Simulation summary

We ran PBEsol+DMFT on Hf4Zr2FeAs2 [Amm2] and found that its electronic heat capacity coefficient γ is 22.527 mJ/(mol K²).
We ran r2SCAN on Ti2Pd2Zn3 [C2/m] and found that its energy above hull is 74 meV/atom, its cohesive energy is 3.55 eV/atom, its states at Fermi level is 0.35 per eV per atom, its unenhanced Sommerfeld coefficient is 5.67 mJ/(mol K²) and its density is 7.87 g/cm³.
When Mg3CuSn [Pmma] is calculated with r2SCAN, the energy above hull is 172 meV/atom, the cohesive energy is 2.49 eV/atom, the states at Fermi level is 0.33 per eV per atom, the unenhanced Sommerfeld coefficient is 3.90 mJ/(mol K²), the density is 4.15 g/cm³ and the formation energy with spin-orbit coupling is -0.028 eV/atom.
When La6Sn2AsTe3 [C2/m] is calculated with r²SCAN+rVV10, the energy above hull is 13 meV/atom, the cohesive energy is 5.16 eV/atom, the states at Fermi level is 0.24 per eV per atom, the unenhanced Sommerfeld coefficient is 6.8 mJ/(mol K²), the density is 6.25 g/cm³ and the formation energy with spin-orbit coupling is -1.583 eV/atom.
When 52HfO2–19SrO–18SiO2–11ZrO2 glass (mol%) is calculated with r²SCAN+rVV10 (remark: a learned potential made the glass), the vibrational entropy at 300 K is 2.44 k_B per atom and the zero-point energy is 71.4 meV/atom.
We ran r2SCAN on HfPd6Cu5 [Cmmm] and found that its energy above hull is 30 meV/atom, its cohesive energy is 4.55 eV/atom, its states at Fermi level is 0.32 per eV per atom, its unenhanced Sommerfeld coefficient is 9.1 mJ/(mol K²), its density is 11.28 g/cm³ and its formation energy with spin-orbit coupling is -0.346 eV/atom.
When Ir2CoNi [I-4m2] is calculated with PBEsol+DMFT, the electronic heat capacity coefficient γ is 14.092 mJ/(mol K²).
We ran PBEsol+DMFT on NbFeNi2 [P4/mmm] and found that its electronic heat capacity coefficient γ is 24.500 mJ/(mol K²).
When La2Rh3Au4 [Fmmm] is calculated with r2SCAN, the energy above hull is 0.0 meV/atom, the cohesive energy is 4.84 eV/atom, the states at Fermi level is 0.58 per eV per atom, the unenhanced Sommerfeld coefficient is 12.24 mJ/(mol K²), the density is 12.95 g/cm³ and the formation energy with spin-orbit coupling is -0.642 eV/atom.
We ran PBEsol+DMFT on Ti6N [P-31m] and found that its electronic heat capacity coefficient γ is 19.327 mJ/(mol K²).
We ran r2SCAN on YFeNi4 [Cmmm] and found that its energy above hull is 0.0 meV/atom, its cohesive energy is 4.85 eV/atom, its states at Fermi level is 0.49 per eV per atom, its unenhanced Sommerfeld coefficient is 6.90 mJ/(mol K²) and its density is 7.71 g/cm³.
We ran r2SCAN on Ca4GaSn [C2/c] and found that its energy above hull is 58 meV/atom, its cohesive energy is 2.93 eV/atom, its states at Fermi level is 0.39 per eV per atom, its unenhanced Sommerfeld coefficient is 5.52 mJ/(mol K²), its density is 2.91 g/cm³ and its formation energy with spin-orbit coupling is -0.528 eV/atom.